formula	space group	theory	remark	magnetic moment per formula unit [μB]
Ru11Si5	Pm-3m, no. 221	HISS	doubtful: the cell isn't fully relaxed; another spin order may be lower	5.89
Cs7Cu6F19	P21/c, no. 14	r2SCAN meta-GGA	-	0.00
Cs3YI6	P21/c, no. 14	PBE0	-	0.00
Pd3AuN	Pm-3m, no. 221	r2SCAN meta-GGA	-	0.00